Simulation summary

r2SCAN+rVV10 gives tetragonal MgCuSn2As4 in I-4 (remark: metallic, and in good metals electrons carry most of the heat) a B/G ratio of 3.39, a P-wave velocity VP of 4.10 km s⁻¹, a shear wave velocity of 1.89 km s⁻¹, a Debye velocity of 2.13 km s⁻¹, a T_Debye of 215 K and a κL,min of 0.51 W/mK.
r2SCAN meta-GGA predicts that hexagonal Co3N ((10-10) plane strained biaxially by -1.6%) has a magnetic moment per atom of 0.91 μB per atom.
r2SCAN+rVV10 gives the Mössbauer hyperfine parameters of 119Sn in orthorhombic Sr3SnS4 in Pmmm a Sn Mössbauer isomer shift with respect to CaSnO3 or SnO2 of 4.01 mm/s, a QS(Sn) of 0.19 mm/s, a zz component of the Sn electric-field-gradient tensor in its principal axis system of -2.29 ×10²¹ V/m² and an EFG asymmetry (Sn) of 0.13.
r2SCAN meta-GGA predicts that the (10-11) surface of HoGa2 in P6/mmm (ending in Ga over Ho) has an isotropic surface stress f (tensile positive) of 1.0 N/m.
r2SCAN meta-GGA gives tetragonal Ca2RhH5 in I4mm a B/G ratio of 1.36, a P-wave velocity VP of 5.60 km s⁻¹, a shear wave velocity of 3.41 km s⁻¹, a Debye velocity of 3.77 km s⁻¹, a T_Debye of 495 K and a κL,min of 1.3 W/mK.
r2SCAN+U gives KAgNpBr6 in P-31c an E above hull of 11 meV per atom and a density of 4.36 g/cm³.
SCAN predicts that rhombohedral MnAlSbS in R3m (remark: not the ground state) has a maximum local spin moment of 4.451 Bohr magnetons.
HSE06 hybrid DFT predicts that cubic Ba2ZnSeO6 in Fm-3m has a calculated band gap of 1.42 eV.
r2SCAN+rVV10 gives the (001) facet of monoclinic C5H10ErNO8 in P21 (top layer HO (out of CHO), then H, C (out of CHO) and H) (remark: 4f levels left out) a height of occupied surface states above the valence-band maximum (VBM) of 0.27 eV and an isotropic surface stress f (tensile positive) of 0.6 N/m.
r2SCAN meta-GGA predicts that monoclinic AgAu6Zn2 in C2/m has a shear elastic modulus of 17.5 GPa, an elastic modulus of 50.3 GPa, a Poisson ratio (ν) of 0.44, a density of 15.6 g/cm³, a bulk modulus of elasticity of 128 GPa and an elastic anisotropy (universal index) of 9.2.
r2SCAN meta-GGA predicts that KAsHf2O6 in Amm2 (at 3 GPa) has an a-axis lattice constant of 8.092 Å, a lattice parameter b of 5.662 Å, a c-axis length of 5.889 Å, a density of 6.979 g/cm³, an average nearest-neighbour interatomic distance of 2.035 Å and a distance from oxygen to the closest atom in its first coordination shell of 1.766 Å.
HSE06 hybrid DFT gives monoclinic KPdCl3 in C2/m a calculated band gap of 3.07 eV.
rev-vdW-DF2 gives MnGeTe3 in R-3 (spins alternating (0001) planes) a magnetic moment per atom of 0.00 μB per atom.
r2SCAN with HSE06 band edges predicts that C on O's site in AgAlO2 in Pna21 (site 4a at 0.12 0.17 0.44) has a (0/-) CTL above the VBM of 2.18 eV and a (0/-) CTL below the CBM of 0.21 eV.
As measured, K2CrO4 (Pnma) has a refractive index of 1.74 (orthorhombic, at 589 nm, 298 K, anisotropic crystal). r2SCAN meta-GGA predicts that K2CrO4 in Pnma has an electronic part of the relative permittivity (εel) of 2.70, an ionic contribution to the dielectric constant of 4.45, a refraction index of 1.64, an optical anisotropy Δn of 0.018, a normal-incidence reflectivity from ε∞ of 0.059 and an αe of 9.97 Å³ per formula unit.
r2SCAN meta-GGA predicts that hexagonal YPd2 in P6/mmm has an unscreened plasma energy of the conduction electrons of 4.87 eV, a minimum unscreened plasma energy over polarizations of 4.16 eV, an energy of the lowest plasmon mode of 9.04 eV, a total solar absorptance of an opaque surface of 46 %, a visible light transmission (VLT) through a 10 nm film of 19 % and a spectral width of the indefinite-permittivity range of 0.00 eV.
r2SCAN meta-GGA predicts that cubic LaOF in F-43m has a F 2p electron count per atom (filled states) of 5.4 and a F 2p-band center vs. VBM (occupied states) of -4.10 eV.
r2SCAN+SOC gives tetragonal CaAg2P4O12 in P4/nbm an electronic band gap at the r2SCAN+SOC level of 3.16 eV.
HSE06 hybrid DFT gives the vacancy–vacancy complex (v_O–v_Si) in hafnon (HfSiO4) (remark: v_O–v_Si(+2) can rearrange into a lower defect; the host may rearrange around v_O–v_Si(+2); v_O–v_Si can rearrange into a lower defect) a magnetic moment (q = +2) of 2 Bohr magnetons.
r2SCAN meta-GGA predicts that Na4CdP2 in Cc has a bulk modulus B0 of 36 GPa.
r2SCAN+rVV10 gives monoclinic C14H6F8Si in C2/c an electron band mass of 2.90 m_0.
HSE06 hybrid DFT gives TiIn6 in Fm-3m (remark: without LO-TO splitting) an ω_max(Γ) of 183 cm⁻¹.
r2SCAN meta-GGA gives hexagonal BaZnSn in P63/mmc a mean Bader charge on barium atoms of 1.28 e, a mean Bader charge on zinc atoms of -0.24 e and a mean Bader charge on tin atoms of -1.04 e.
HSE06 hybrid DFT gives an O interstitial in trigonal CsScMo2O8 in P-3m1 a (2+/+) CTL above the VBM of 0.59 eV, a (2+/+) CTL below the CBM of 4.61 eV, a (+/0) CTL above the VBM of 1.57 eV, a (+/0) CTL below the CBM of 3.63 eV, a (0/-) CTL above the VBM of 3.66 eV and a (0/-) CTL below the CBM of 1.54 eV.